Cu2GeSb2 (I-42d, No. 122) was studied in r2SCAN, where its calculated band gap equals 0.00 eV. Within HSE06, a random mixed crystal of BeTeSe (Se content 10.8%) (F-43m, No. 216) is found to have a calculated band gap of 2.71 eV. Within HSE06, PuNpO6 (P-1, No. 2) is found to have a calculated band gap of 2.40 eV. IrCeH4 (C2/c, No. 15) was studied in r2SCAN, where its calculated band gap equals 0.31 eV.